DFT results

O4SeTe in No. 9
functional: r2SCAN+rVV10
total spin moment: 0.00 μB/formula unit

FeS4V2 in No. 12
functional: r2SCAN meta-GGA
magnetic moment: 0.00 μB per formula unit